DFT results

Crystal; Symmetry; Case; Functional; Density of states within about 0.2 eV of the Fermi energy [states/eV per atom]
Ta2Ni3; P4/nmm; (100) surface, 6.3 Å film; HSEsol; 0.592
TiWS2Se2; P-3m1; at 6 GPa; HSE06+D3(BJ); 0.242